DFT results

crystal	symmetry	method	remark	alloy formation enthalpy from the I4mm parent compounds Ni2Cu2Al3 and Ni2Cu2In3 [meV/atom]
In2AlCu2Ni2	Amm2	optPBE-vdW	doubtful: it includes the strain energy of another functional's geometry	45.82